DFT results

Formula  Space group  Theory  Resistivity times mean free path along worst axis [×10⁻¹⁶ Ω m²]
Al₂ZnCa₂  Immm, #71  DFT-r2SCAN  33.2
HfTi4Fe5  P4/mmm  DFT-r2SCAN  26.1